Crystal  Space group  Method  Cell volume per atom [Å³ per atom]
WNi₃  P6₃/mmc, no. 194  DFT-r2SCAN  11.6